DFT results

Task: estimate the SG4 result for AgMo3 [#71].
Answer: conventional cell volume (8 atoms) 125.4 Å³

Task: estimate the r2SCAN meta-GGA result for ZnTh2HfP2N8 [P1].
Answer: unit cell volume 189.7 Å³ and number of atoms in the cell 14

Q: What does PBE+D3(BJ) give for MoAs2 [#139]?
A: The cell volume V is 94.15 Å³ and the number of atoms in the cell is 6.

Q: What does GGA-PBEsol give for Ti5TaAlSnO [Pmn21]?
A: The volume of the unit cell is 276.5 Å³ and the number of formula units Z is 2.

Task: estimate the r2SCAN meta-GGA result for SnGa4Mg [#2].
Answer: unit-cell volume (12 atoms) 252.8 Å³

Q: What does r2SCAN meta-GGA give for MgZrN2 [R3m]?
A: The volume of the unit cell (hexagonal axes, 24 atoms) is 291.6 Å³ and the volume per atom is 12.15 Å³.

Q: What does GGA-PBE give for SrCo2As2 [I4/mmm]?
A: The unit cell volume (Z = 2) is 183.7 Å³.

Q: What does optB88-vdW give for Pd2W [#71]?
A: The unit cell volume (Z = 2) is 91.43 Å³.

Task: estimate the r2SCAN meta-GGA result for HfGdLiO4 [#119].
Answer: cell volume V 190.5 Å³ and number of formula units Z 2

Q: What does r2SCAN+rVV10 give for InAuMgS2 [#11]?
A: The unit cell volume (10 atoms) is 198.6 Å³.

Task: estimate the MACE-MPA-0+D3(BJ) (machine-learned potential) result for Al2YLaO6 [#164].
Answer: unit cell volume (10 atoms) 126.2 Å³

Task: estimate the r2SCAN meta-GGA result for RhSb [P63/mmc].
Answer: unit cell volume 76.64 Å³ and number of atoms in the cell 4

Q: What does PET-OMat-S (machine-learned potential) give for Ba3FeSn2O9 [P-3m1]?
A: The unit cell volume (15 atoms) is 214.7 Å³ and the volume per atom is 14.32 Å³.

Task: estimate the DFT-LDA result for In3NAs2 [#44].
Answer: unit cell volume (12 atoms) 268.7 Å³

Q: What does vdW-DF-C09 give for Al5NiCo4 [#123]?
A: The cell volume (10 atoms) is 115.4 Å³.

Q: What does r2SCAN meta-GGA give for 6H-Ir2Ba3LiO9?
A: The cell volume V is 415.2 Å³ and the number of formula units Z is 2.